formula & space group & method & onset of direct absorption at 1 per μm [eV] & computed onset above band gap [eV] & onset of direct absorption at 10 per μm [eV] & direct absorption at 589 nm [per μm] & efficiency of an ideal solar cell 0.5 μm thick by direct absorption [%] \\
\hline
EuI2 & Pbca & r2SCAN+rVV10 shifted to the HSE06 gap & 3.56 & 0.06 & 3.78 & 0.00 & 1.0 \\